Calculated properties

rhombohedral MgCd$_2$Zn$_4$Te$_7$ in R3m, No. 160 by PBEsol → volume of the unit cell (hexagonal axes) 1278 Å³, number of formula units Z 3
cubic NiCuAl$_2$ in Fm-3m, No. 225 by r2SCAN → unit cell volume (Z = 4) 196.0 Å³